Simulation summary

formula & symmetry & theory & remark & result \\
\hline
HfZrSi2O8 & I-4 & PBEsol & - & conventional cell volume 232.6 Å³; number of formula units Z 2; volume per atom 9.690 Å³ \\
Ta5Al & Cmmm & r2SCAN+D3(BJ)-ATM & - & cell volume (Z = 2) 209.7 Å³ \\
Al2GaAgO5 & P3m1 & HSE06 & - & volume of the conventional unit cell 93.15 Å³; number of formula units Z 1 \\
In2SiO5 & Pnnm & HSE06 & - & unit cell volume 457.9 Å³; number of formula units Z 4 \\
C8H8N4O2 & P21/c & rVV10 & - & unit cell volume (44 atoms) 385.7 Å³ \\
InAu2SnSb2 & P-4m2 & r2SCAN-L & - & unit-cell volume 157.8 Å³; number of formula units Z 1; volume per atom 26.30 Å³ \\
Hf2N2S & Immm & r2SCAN & - & unit cell volume 164.4 Å³; number of formula units Z 2 \\
Ti4AlC2Te & P-6m2 & r2SCAN & - & conventional cell volume (Z = 1) 116.6 Å³ \\
MoZrTi2Si4 & Pm & PBE & - & cell volume V (Z = 1) 123.2 Å³ \\
Ti2SnTe6 & P-31m & r2SCAN+D3(BJ) & - & cell volume (9 atoms) 262.3 Å³; volume per atom 29.14 Å³ \\
Ta2AlLuO8 & P2 & PBE & - & unit cell volume (Z = 1) 139.1 Å³ \\
ZrCuF6 & P21/c & PBEsol & - & cell volume 222.8 Å³; number of formula units Z 2; volume per atom 13.92 Å³ \\
MgC2 & C2/m & LDA & - & unit cell volume 137.4 Å³; number of atoms in the cell 12; volume per atom 11.45 Å³ \\
Zn56HgMg7O64 & Cm & r2SCAN & - & unit cell volume 3041 Å³; number of formula units Z 2 \\
InGa2B2Bi5 & R3m & HSE12s & - & volume of the conventional unit cell (hexagonal axes, Z = 3) 850.9 Å³ \\
Cu2InAlSe2S2 & P1 & r2SCAN & - & unit cell volume 170.6 Å³; number of atoms in the cell 8 \\
KRb2AsF6 & Fm-3m & r2SCAN & - & unit cell volume 747.3 Å³; number of formula units Z 4 \\
BaSrCa4P2As2 & I4mm & PBEsol & - & volume of the unit cell 685.2 Å³; number of atoms in the cell 20; volume per atom 34.26 Å³ \\
ScCoSr2PO3 & P4/nmm & r2SCAN & - & conventional cell volume 246.1 Å³; number of formula units Z 2; volume per atom 15.38 Å³ \\
sinoite (Si2N2O) & - & PBEsol & - & volume of the conventional unit cell (Z = 4) 240.0 Å³ \\
Mn2Fe3Pd7 & Fmmm & PBEsol & not the ground state & cell volume V 661.7 Å³; number of formula units Z 4 \\
Ni2Co3Fe2 & R3m & PBEsol & - & unit cell volume (hexagonal axes, Z = 3) 223.0 Å³; volume per atom 10.62 Å³ \\
NbHf4N4 & I4/m & PET-MAD-S 1.6 (machine-learned potential) & - & cell volume V (18 atoms) 226.8 Å³ \\
VScSi2S2 & P4mm & PBE & - & cell volume V (6 atoms) 92.64 Å³ \\